Calculated properties

Crystal & Space group & Method & Remark & Result \\
\hline
Ba$_2$BiVO$_6$ & Cmc2$_1$, no. 36 & r2SCAN & signs depend on the cell's orientation & purely electronic Pockels coefficient r13 0.53 pm/V; purely electronic Pockels coefficient r42 0.24 pm/V; purely electronic Pockels coefficient r23 0.29 pm/V; purely electronic Pockels coefficient r51 0.46 pm/V; purely electronic Pockels coefficient r33 -0.53 pm/V \\
CuAlSiSe4 & I-4 & r2SCAN & signs depend on the cell's orientation & purely electronic Pockels coefficient r41 1.63 pm/V; purely electronic Pockels coefficient r63 1.68 pm/V; purely electronic Pockels coefficient r51 -1.52 pm/V; purely electronic Pockels coefficient r13 -1.57 pm/V \\
ZrSnO$_4$ & I-4m2, no. 119 & r2SCAN & signs depend on the cell's orientation & purely electronic Pockels coefficient r51 0.37 pm/V; purely electronic Pockels coefficient r13 0.38 pm/V \\
Y$_2$Si(PO$_4$)$_2$(P$_2$O$_7$) & P2$_1$2$_1$2, no. 18 & r2SCAN & signs depend on the cell's orientation & purely electronic Pockels coefficient r41 -0.12 pm/V; purely electronic Pockels coefficient r52 -0.13 pm/V; purely electronic Pockels coefficient r63 -0.13 pm/V \\